Calculations on CoPtIr₂Ge₂Si₆ (Pm, monoclinic) (-1% biaxial strain in the (001) plane) with DFT-PBEsol yield a density of states N(E) averaged over approximately EF ± 0.4 eV of 0.292 states/eV per atom, an E_strained − E_unstrained of 1.487 meV per atom and a half-trace of the in-plane stress tensor (compression negative) of -1.328 GPa. Calculations on a neutral Co-on-Se antisite in shandite Co₃Sn₂Se₂ (28-atom cell) with DFT-PBEsol yield a density of states N(E) averaged over approximately EF ± 0.4 eV of 0.769 states/eV per atom, an electron spin polarization in an energy window around EF of -6.68 % and a highest spin moment of any atom of 1.142 μ_B. Calculations on Hf substituting for In in InBi (P4/nmm) (1 in 16) with r2SCAN+rVV10 yield a density of states N(E) averaged over approximately EF ± 0.4 eV of 0.265 states/eV per atom. Calculations on HfTaS₂Se₂ (P2/m, monoclinic) with DFT-r2SCAN yield a density of states N(E) averaged over approximately EF ± 0.4 eV of 0.375 states/eV per atom. Calculations on Al substituting for Mg (8-fold site) in Mg4Sc5Au (P4/mmm) (1 in 16) with DFT-PBEsol yield a density of states N(E) averaged over approximately EF ± 0.4 eV of 1.007 states/eV per atom. Calculations on a neutral W vacancy (next to 3 Mo, 2 Nb and 3 W) in NbW4Mo (P3m1) (36-atom cell) with DFT-HSE06 yield a density of states N(E) averaged over approximately EF ± 0.4 eV of 0.393 states/eV per atom. Calculations on As substituting for Ni (site 2 of 2) in trilayer nickelate La-438 (1 in 6) with DFT-r2SCAN yield a density of states N(E) averaged over approximately EF ± 0.4 eV of 0.147 states/eV per atom, an electron spin polarization in an energy window around EF of -8.75 %, a total spin magnetic moment of the cell of 4.646 μ_B and a highest spin moment of any atom of 1.127 μ_B. Calculations on NbPdSi (Pnma, orthorhombic) (+1.2% biaxial strain in the (010) plane) with HSEsol+SOC yield a density of states N(E) averaged over approximately EF ± 0.4 eV of 0.430 states/eV per atom. Calculations on Be₂SnPbSb₄ (I4̄, tetragonal) with vdW-DF3-opt1 yield a density of states N(E) averaged over approximately EF ± 0.4 eV of 0.130 states/eV per atom and a ΔE_mix vs. I4̄2d BeSnSb₂ and I4̄2d BePbSb₂ of 1.028 meV per atom. With AM05, we obtain for CrMnSb₂O₈ (Cmmm, orthorhombic) (+2.25% shear strain between [010] and [100]) a density of states N(E) averaged over approximately EF ± 0.4 eV of 0.219 states/eV per atom, an electron spin polarization in an energy window around EF of 69.88 % and a highest spin moment of any atom of 3.529 μ_B. Calculations on Sc6Zn5In (Cmmm) (on the lattice of Sc6Zn5Al) with DFT (LDA) yield a density of states N(E) averaged over approximately EF ± 0.4 eV of 0.802 states/eV per atom. Calculations on HfCrNb₂C₄ (C2/m, monoclinic) (spins alternating (110) planes) with DFT-r2SCAN yield a density of states N(E) averaged over approximately EF ± 0.4 eV of 0.300 states/eV per atom and a highest spin moment of any atom of 2.342 μ_B.